Simulation summary

DFT (PBEsol) predicts that hexagonal AlAs3Sc2 (space group #187) has a unit cell volume (6 atoms) of 118.3 Å³.
DFT (r2SCAN) predicts that rhombohedral P4SSe3Y8 (space group #166) has a unit cell volume (hexagonal axes) of 1111 Å³, a number of formula units Z of 3 and a volume per atom of 23.14 Å³.
hybrid DFT (HSE06) gives rutile germanium oxide (space group #136) a unit cell volume of 55.62 Å³ and a number of formula units Z of 2.
DFT (PBE) gives cubic trisodium vanadate (space group #218) a unit cell volume of 231.0 Å³, a number of atoms in the cell of 16 and a volume per atom of 14.44 Å³.
vdW-DF-C09 predicts that orthorhombic AsOsSb (space group #31) has a unit cell volume of 117.0 Å³ and a number of formula units Z of 2.
DFT (PBEsol) gives tetragonal Ag4Se5Te (space group #87) a unit cell volume of 417.5 Å³ and a number of atoms in the cell of 20.
DFT (r2SCAN) predicts that tetragonal MgRh6W (space group #123) has a unit cell volume of 112.9 Å³ and a number of atoms in the cell of 8.
BEEF-vdW gives tetragonal MnPd3Zn4 (space group #123) a unit cell volume (Z = 1) of 117.5 Å³ and a volume per atom of 14.69 Å³.
WC predicts that triclinic AlGa2Li3O5S (space group #1) has a unit cell volume (12 atoms) of 119.5 Å³.
DFT (PBEsol) predicts that monoclinic Cl2K (space group #12) has a unit cell volume of 375.1 Å³ and a number of atoms in the cell of 12.
PBE+D3(BJ) predicts that rhombohedral BiSbSeTe2 (space group #160) has a unit cell volume (hexagonal axes) of 460.2 Å³, a number of atoms in the cell of 15 and a volume per atom of 30.68 Å³.
AM05 gives scheelite-type lead(II) molybdate a unit cell volume (24 atoms) of 352.7 Å³ and a volume per atom of 14.70 Å³.
r²SCAN+D3 gives tetragonal xenon dichloride (space group #136) a unit cell volume (Z = 2) of 290.9 Å³.
HSE06+D3 predicts that orthorhombic CrF48Mo7 (space group #71) has a unit cell volume (Z = 2) of 1977 Å³ and a volume per atom of 17.65 Å³.
r²SCAN+rVV10 gives monoclinic CsHfLiS5Zr (space group #8) a unit cell volume of 1001 Å³ and a number of formula units Z of 4.
DFT (r2SCAN) predicts that monoclinic CrIrNi (space group #11) has a unit cell volume (6 atoms) of 71.96 Å³.